GaAuZnS3 [P1], (011) facet by r2SCAN+rVV10 (remark: perhaps lowered by a distortion) → surface formation energy 0.55 J m⁻²
SrBaRb2Cl6 [P2_1/c] by r2SCAN+rVV10 shifted to the HSE06 gap → direct-transition absorption onset at α = 1 × 10⁴ cm⁻¹ 6.76 eV, computed onset–gap separation (E_onset − E_gap) 0.06 eV, direct-transition absorption onset at α = 10 × 10⁴ cm⁻¹ 7.51 eV, α at 589 nm (direct transitions only) 0.00 per μm, ideal solar cell efficiency for a 0.5 μm thick absorber with direct absorption only 0.0 %
FeIr2Cu [C2/m] by r²SCAN → average volume of iron atoms by Bader partitioning 10.1 Å³, average volume of iridium atoms by Bader partitioning 16.2 Å³, average volume of copper atoms by Bader partitioning 10.7 Å³
NiScY [C2/m] by r²SCAN → N(E_F) 0.81 per eV per atom
C18H21O6P [P1] by r2SCAN+rVV10 shifted to the HSE06 gap → refractive index at 589 nm in a direction 40° from the a axis 1.57, refractive index at 589 nm in a direction 49° from the b axis 1.73, RI at 589 nm (28° from the c axis) 1.76
Sc4PdAg2Ga [R-3m] by r²SCAN → Pd-site V_zz -0.73 ×10²¹ V/m², Pd quadrupolar asymmetry parameter η_Q 0.00, absolute value of the nuclear quadrupole coupling constant of palladium 11.7 MHz, position of the highest-frequency peak in the palladium NQR spectrum 3.51 MHz, Ag-site V_zz 0.09 ×10²¹ V/m², Ag quadrupolar asymmetry parameter η_Q 0.00
HfSn(BO3)2 [R-3] by r²SCAN → incompressibility 116 GPa
MoGaSbO6 [P4_2nm] by r²SCAN → net magnetic moment μ 0.00 Bohr magnetons per atom